First-principles data

compound  symmetry  case  method  remark  result
LaAg₅F₈  I4̄m2, #119  -  PET-MAD-S 1.6 (machine-learned potential)  without LO-TO splitting  top zone-centre optical mode 399 cm^-1
ZrRhSb  F4̄3m, #216  -  DFT-LDA  -  average volume per atom 20.2 Å³/atom
ZnAlON  Pmc2₁, #26  C dopant on a N site (CN), in equilibrium with the host's decomposition products  r2SCAN with HSE06 band edges  -  defect formation energy ΔH_D,q (q = +1, E_F = E_V) 3.59 eV; defect formation energy ΔH_D,q (q = 0, E_F = E_V) 4.46 eV; defect formation energy ΔH_D,q (q = -1, E_F = E_V) 6.30 eV
TmCuS₂  Pnma, #62  -  HSE  4f levels left out  theoretical direct gap E_g^dir 2.76 eV
C₁₅H₁₁NO₃  P1̄, #2  -  r2SCAN+rVV10 shifted to the HSE06 gap  -  n (λ = 589 nm, E at 28° to b) 1.54; refractive index at 589 nm for light polarized at 21° to a 2.01; refractive index at 589 nm at 36° to the c axis 2.32
Li₅Ni₃Co₂O₁₀  P1̄, #2  -  HSE  -  theoretical E_gap 1.45 eV
HfTe2  P-3c1  -  r2SCAN+D4  -  average volume per atom 33.3 Å³/atom
ZnIn₂CrCl₆  Cm, #8  -  r2SCAN+U+rVV10 shifted to the HSE06 gap  -  long-wavelength refractive index 1.92; high-frequency relative permittivity 3.68; 589 nm refractive index 1.97; zero-frequency electronic birefringence Δn(0) 0.021; Δn(589 nm) 0.025; V-number 26
Ge₅SSe₂Te₂  R3̄m, #166  at 2 GPa  GGA-PBEsol  -  theoretical E_gap 0.00 eV
cubic ZrRh₃(100)/cubic magnesium selenide (100)  -  -  r2SCAN+rVV10 with HSE06 band edges  this method failed a lab check: a barrier's change between two metals on one substrate  Φ_Bn -0.10 eV; Φ_Bp 2.64 eV
V₅B₆  Cmmm, #65  -  r²SCAN  -  temperature coefficient of resistance (TCR) at 300 K 0.49 % per K; electrical resistivity at 77 K 0.45 μΩ-cm; electrical resistivity ρ at 300 K of a 8 nm wire oriented along the most favourable of the three axes 21 μΩ-cm; current-weighted carrier mean free path ℓ (300 K) 10 nm; Drude lifetime τ_D at T = 300 K 22 fs; electronic heat conductivity λ_e at 300 K by the Wiedemann–Franz–Lorenz law 58 W m-1 K-1
Cu₂GeS₃  Cmc2₁, #36  -  r²SCAN  -  RMS atomic displacement (Cu, a axis, 298 K) 0.119 Å; rms vibrational amplitude of Cu in the b direction at 298 K 0.119 Å; Cu c-axis RMS displacement at 298 K 0.115 Å; RMS atomic displacement (Ge, a axis, 298 K) 0.085 Å; rms vibrational amplitude of Ge in the b direction at 298 K 0.086 Å; Ge c-axis RMS displacement at 298 K 0.085 Å
Ag₂SiSe₃  P2₁/c, #14  Ag self-interstitial (Agᵢ), defect formation energy minimized over growth conditions  r2SCAN with HSE06 band edges  -  energy of defect formation with the Fermi level at the gap centre 0.41 eV
K₄Os₂O₉  C2, #5  -  r²SCAN  -  spin-orbit-corrected cohesive energy E_coh 4.50 eV atom⁻¹
Nb₂Pb  I4/mmm, #139  -  vdW-DF3-opt1  -  lowest zone-centre optic mode frequency (negative when imaginary) 135.9 cm^-1
Pt4Sn5  P63/mmc  interstitial H  r²SCAN  -  binding energy of an extra hydrogen atom to the host lattice -0.82 eV; ΔV on adding one H atom 6.9 Å3; net spin moment change of the simulation cell after inserting one hydrogen atom 0.00 μB
LiZrP  I4/mmm, #139  -  r²SCAN  -  imaginary part of the interband dielectric function at 3 eV 9.4; imaginary part of the interband dielectric function at 5 eV 8.3
CH₂N₄  P1, #1  at 2 GPa  HSE06+D3(BJ)  -  lowest zone-centre optic mode frequency (negative when imaginary) 146.6 cm^-1
EuNi2As2  I4/mmm  151Eu Mössbauer spectrum  r²SCAN  -  isomer shift at Eu nuclei (EuF₃ standard) -9.2 mm/s; electric quadrupole interaction parameter eQV_zz for europium -2.36 mm/s; EFG V_zz (Eu) -1.88 ×10²¹ V/m²; electric field gradient asymmetry η at the europium nucleus 0.00
Ta₄Nb₅  P3̄m1, #164  -  DFT-LDA  -  theoretical E_gap 0.00 eV
H₂S  Pbcm, #57  -  r²SCAN  -  r2SCAN-calculated gap in the absence of spin-orbit effects 4.82 eV
CdP6N12H4  Cmce  -  r²SCAN  -  E_hull 0.0 meV atom⁻¹; cohesive energy E_c 4.33 eV atom⁻¹; density 3.40 g/cm^3
Y₃Au₃Bi₄  I4̄3d, #220  Bi vacancy defect (VBi), defect formation energy minimized over growth conditions  r2SCAN+rVV10 with HSE06 band edges  -  energy of defect formation with the Fermi level at the gap centre 2.16 eV
VIrCo  P6₃/mmc, #194  under biaxial strain of +0.75% in the (0001) plane  r²SCAN  -  strain perpendicular to the (0001) plane -0.405 %
MnPt15In4  P4/mmm  -  r²SCAN  -  net spin moment 0.23 μB per atom
C₃₆H₂₉N₃O₈  P1, #1  -  HSE  -  theoretical E_gap 2.24 eV
(101) PrRhGe₃ surface  I4mm, #107  terminated by half a plane of Pr over Ge  r²SCAN  -  average surface energy 1.14 J/m²; average tensile surface stress (τ_11 + τ_22)/2 1.5 N/m
LaGeBO₅  P3₁, #144  -  r²SCAN  -  avg. Bader vol. (La) 18.2 Å3; avg. Bader vol. (Ge) 8.0 Å3; avg. Bader vol. (B) 1.2 Å3; avg. Bader vol. (O) 14.0 Å3
Na2CeSb2Se6  C2/m  -  r2SCAN+rVV10  -  ΔH_f -1.02 eV atom⁻¹
Na₂MgTiS₄  I4̄2m, #121  -  HSE  -  theoretical lowest direct band-gap energy E_dir 2.905 eV; directional harmonic mean hole mass ⟨1/m_h*⟩⁻¹ 0.879 mₑ
CsK₃Se₂  Pmc2₁, #26  -  r2SCAN+rVV10 shifted to the HSE06 gap  -  long-wavelength refractive index 1.92; high-frequency relative permittivity 3.69; 589 nm refractive index 2.02; zero-frequency electronic birefringence Δn(0) 0.014; Δn(589 nm) 0.018; V-number 12
La2CoS  Cmcm  -  r2SCAN+rVV10  -  C44 23.8 GPa; C55 59.3 GPa; C66 21.1 GPa